{"formula": "TaPd3", "sg": "Pmmn", "case": "cell parameters taken from TaNi3", "xc": "MACE-MPA-0 (machine-learned potential)", "lowest optical phonon at the zone centre (negative if imaginary) [cm⁻¹]": 146.7}
{"formula": "UOBr4", "sg": "I4/m", "xc": "r2SCAN+rVV10", "mean Bader charge (U) [e]": 2.56, "mean Bader charge (O) [e]": -1.02, "mean Bader charge (Br) [e]": -0.38}
{"formula": "Nb2PS10", "sg": "P21212", "xc": "r2SCAN+rVV10", "field gradient Vzz (P) [×10²¹ V/m²]": -2.50, "field gradient's asymmetry (P)": 0.92}
{"formula": "La8Co3Ag2", "sg": "P2/m", "xc": "r²SCAN", "field gradient Vzz (Ag) [×10²¹ V/m²]": 6.01, "field gradient's asymmetry (Ag)": 0.40}